{"formula": "chalcopyrite GaAgS2", "xc": "r²SCAN-L", "volume of the conventional unit cell [Å³]": 347.8, "number of atoms in the cell": 16}
{"formula": "trigonal Ga3In5Se7S", "sg": "P3m1, No. 156", "xc": "HSE06+D3", "volume of the conventional unit cell [Å³]": 443.8, "number of formula units Z": 1}
{"formula": "orthorhombic SnPb2SSe2", "sg": "Immm, No. 71", "xc": "PET-OMat-S (machine-learned potential)", "unit-cell volume (12 atoms) [Å³]": 340.7, "volume per atom [Å³]": 28.39}
{"formula": "monoclinic W2Mo3NbCN5", "sg": "Pm, No. 6", "xc": "PBEsol", "cell volume V [Å³]": 121.4, "number of atoms in the cell": 12}
{"formula": "triclinic Ti8Al7LiN16", "sg": "P-1, No. 2", "xc": "r2SCAN", "unit-cell volume (Z = 1) [Å³]": 285.8}
{"formula": "4H hexagonal Ag", "xc": "r2SCAN", "conventional cell volume (4 atoms) [Å³]": 69.29}
{"formula": "orthorhombic Cu4Sc3Si4", "sg": "Immm, No. 71", "xc": "r2SCAN", "cell volume V [Å³]": 327.8, "number of formula units Z": 2}
{"formula": "rhombohedral Pd2TiZrSi2", "sg": "R3m, No. 160", "xc": "LDA", "unit-cell volume (hexagonal axes, 18 atoms) [Å³]": 305.5, "volume per atom [Å³]": 16.97}